Simulation summary

MnLi₂OSe (space group Imma, #74) by a test of r2SCAN's magnetic order (no splitting calculated) → HSE06-calculated average altermagnetic (AM) splitting of opposite-spin bands 0.000 eV
MnNa₂H₂O (space group R3m, #160) by a test of r2SCAN's magnetic order (no splitting calculated) → HSE06-calculated average altermagnetic (AM) splitting of opposite-spin bands 0.000 eV
Mn₃Rb₂O₄ (space group C2/c, #15) by a test of r2SCAN's magnetic order (no splitting calculated) → HSE06-calculated average altermagnetic (AM) splitting of opposite-spin bands 0.000 eV
TiOF (space group Pca2₁, #29) by a test of r2SCAN+U's magnetic order (no splitting calculated) → HSE06-calculated average altermagnetic (AM) splitting of opposite-spin bands 0.000 eV
RuAlO₄ (space group I4₁md, #109) by a study of an altermagnet's splitting in HSE06 (with r2SCAN+rVV10's k-mesh correction) → HSE06-calculated average altermagnetic (AM) splitting of opposite-spin bands 0.155 eV
FeCuCa₂O₃S (space group P4/nmm, #129) by a test of r2SCAN's magnetic order (no splitting calculated) → HSE06-calculated average altermagnetic (AM) splitting of opposite-spin bands 0.000 eV
Cr₂CsF₆ (space group Imma, #74) by a test of r2SCAN+rVV10's magnetic order (no splitting calculated) → HSE06-calculated average altermagnetic (AM) splitting of opposite-spin bands 0.000 eV
Li3MnO4 (space group Pmn21) by a test of r2SCAN's magnetic order (no splitting calculated) → HSE06-calculated average altermagnetic (AM) splitting of opposite-spin bands 0.000 eV
MnSeO3 (space group Pnma) by a study of an altermagnet's splitting in HSE06 (with r2SCAN+U's k-mesh correction) (remark: from a coarse k-mesh) → HSE06-calculated average altermagnetic (AM) splitting of opposite-spin bands 0.014 eV
VScRbF₆ (space group Imma, #74) by a test of r2SCAN+rVV10's magnetic order (no splitting calculated) → HSE06-calculated average altermagnetic (AM) splitting of opposite-spin bands 0.000 eV
BiFeO4 (space group I41md) by a study of an altermagnet's splitting in HSE06 (with r2SCAN+U's k-mesh correction) (remark: from a coarse k-mesh) → HSE06-calculated average altermagnetic (AM) splitting of opposite-spin bands 0.122 eV
MoMnF₅ (space group C2/c, #15) by a study of an altermagnet's splitting in HSE06 (with r2SCAN+U's k-mesh correction) → HSE06-calculated average altermagnetic (AM) splitting of opposite-spin bands 0.018 eV